Computed values

crystal, symmetry, theory, remark, result
SnNb₃S₆, "P6₃/mcm, hexagonal", r2SCAN, -, C11 168 GPa; C12 45.6 GPa; C13 21.4 GPa; C33 96.3 GPa; C44 29.8 GPa
RhTiRuSe4, Cm, r2SCAN, -, C11 148 GPa; C12 72.7 GPa; C13 59.3 GPa; C22 160 GPa; C23 87.2 GPa; C33 183 GPa
TbAl₂Ge₂, "P3̄m1, trigonal", r2SCAN, -, C11 123 GPa; C12 54.2 GPa; C13 55.7 GPa; C33 136 GPa; C44 58.4 GPa; C14 17.9 GPa
YMg₆Zn₆, "Immm, orthorhombic", r2SCAN, -, C44 40.2 GPa; C55 47.6 GPa; C66 47.7 GPa
La₂NiB₁₀, "Pbam, orthorhombic", r2SCAN, -, C11 377 GPa; C12 116 GPa; C13 53.9 GPa; C22 386 GPa; C23 48.9 GPa; C33 481 GPa
Cd₂Sn₂SbAs₃, "C2, monoclinic", r2SCAN+rVV10, -, C44 31.5 GPa; C55 21.1 GPa; C66 32.4 GPa; C15 -9.2 GPa; C25 0.4 GPa; C35 7.8 GPa
CaBi₂ScO₆, "R3, rhombohedral", r2SCAN, -, C15 -0.6 GPa
Ca2Ni3PtAs4, P-4m2, r2SCAN, -, C11 157 GPa; C12 74.4 GPa; C13 95.3 GPa; C33 183 GPa; C44 37.6 GPa; C66 21.8 GPa
Zr₂CoRh, "Pmn2₁, orthorhombic", r2SCAN, -, C44 44.3 GPa; C55 51.5 GPa; C66 65.4 GPa
Mn2PdPt9, P4/mmm, r2SCAN, -, C11 314 GPa; C12 194 GPa; C13 191 GPa; C33 318 GPa; C44 102 GPa; C66 107 GPa
Cu₂Mg₃(AsO₄)₃, "C2/c, monoclinic", r2SCAN, -, C44 25.1 GPa; C55 58.2 GPa; C66 58.1 GPa; C15 34.0 GPa; C25 13.0 GPa; C35 -11.5 GPa
C9H16N3O2P, P21, r2SCAN+rVV10, -, C44 8.0 GPa; C55 5.6 GPa; C66 9.6 GPa; C15 -1.7 GPa; C25 0.2 GPa; C35 2.8 GPa
RhIrGe₄, "C2/c, monoclinic", r2SCAN, -, C46 0.0 GPa
GeAsP, P21, r2SCAN+rVV10, -, C11 109 GPa; C12 29.8 GPa; C13 21.9 GPa; C22 110 GPa; C23 22.0 GPa; C33 25.5 GPa
ScPd4Ag, C2/m, r2SCAN, -, C11 211 GPa; C12 141 GPa; C13 99.0 GPa; C22 193 GPa; C23 128 GPa; C33 212 GPa
Sc₆AsP₃S₂, "C2/m, monoclinic", r2SCAN, -, C11 219 GPa; C12 39.5 GPa; C13 42.7 GPa; C22 192 GPa; C23 73.4 GPa; C33 186 GPa
CaAg2GeSe4, I222, r2SCAN+rVV10, -, C44 8.0 GPa; C55 12.2 GPa; C66 9.8 GPa
Ni₂MnGeO₆, "R3, rhombohedral", r2SCAN+U, -, C15 -13.6 GPa
AuGaSe2, P42/m, r2SCAN+rVV10, -, C11 20.8 GPa; C12 9.3 GPa; C13 9.1 GPa; C33 61.3 GPa; C44 5.8 GPa; C66 8.8 GPa
MgPd₉Al₂, "P4/mmm, tetragonal", r2SCAN, -, C11 192 GPa; C12 149 GPa; C13 154 GPa; C33 195 GPa; C44 80.1 GPa; C66 77.1 GPa
Pd₂HfAl, "P6₃/mmc, hexagonal", r2SCAN, -, C11 254 GPa; C12 132 GPa; C13 114 GPa; C33 268 GPa; C44 48.6 GPa
HfTiNbSn, "P4mm, tetragonal", r2SCAN, -, C11 171 GPa; C12 116 GPa; C13 92.9 GPa; C33 193 GPa; C44 75.9 GPa; C66 61.1 GPa
MgCr₅S₈, "I4̄m2, tetragonal", r2SCAN, -, C11 150 GPa; C12 68.5 GPa; C13 71.1 GPa; C33 88.2 GPa; C44 41.8 GPa; C66 37.1 GPa
Nb₃Pt₄Al₂, "C2/m, monoclinic", r2SCAN, -, C46 -22.8 GPa
URe₂, "Cmcm, orthorhombic", r2SCAN, -, C11 315 GPa; C12 180 GPa; C13 177 GPa; C22 282 GPa; C23 159 GPa; C33 191 GPa
Sc₂ZrRu, "Imm2, orthorhombic", r2SCAN, -, C11 190 GPa; C12 42.0 GPa; C13 69.6 GPa; C22 154 GPa; C23 55.0 GPa; C33 159 GPa
Sr₂MnCrN₄, "Pmmn, orthorhombic", r2SCAN, elastically unstable, C44 -23.7 GPa; C55 52.9 GPa; C66 68.6 GPa
orthorhombic CsH₂AsO₄, -, r2SCAN, -, C44 6.7 GPa; C55 7.0 GPa; C66 29.9 GPa
Ba₃SrAu₄, "Im3̄m, cubic", r2SCAN, -, C11 62.4 GPa; C12 25.1 GPa; C44 14.0 GPa
La₃Ga₂Ge₂, "C2/m, monoclinic", r2SCAN, -, C44 60.9 GPa; C55 35.0 GPa; C66 34.4 GPa; C15 17.7 GPa; C25 -12.5 GPa; C35 8.5 GPa
Ta2NiS6, C2/m, r2SCAN+rVV10, -, C46 -4.6 GPa
YZr₂Al₆, "P6/mmm, hexagonal", r2SCAN, -, C11 214 GPa; C12 56.2 GPa; C13 60.7 GPa; C33 146 GPa; C44 89.8 GPa